Calculated properties

Q: What does r2SCAN+U give for ZnCo7O8 [P3m1]?
A: The net magnetic moment per formula unit is 3.00 μB.

Q: What does r2SCAN+U+rVV10 give for FeTiO₃ [P1, triclinic]?
A: The net magnetic moment per formula unit is 3.0 μB.

Task: estimate the r²SCAN result for HfIrCoIn [F4̄3m, cubic] (remark: other calculations of this phase find no net moment).
Answer: net magnetic moment per formula unit 1.03 μB

Q: What does LDA give for SmPd₂Ga₂ [I4/mmm, tetragonal] (remark: other calculations of this phase find no net moment)?
A: The net magnetic moment per formula unit is 5.97 μB.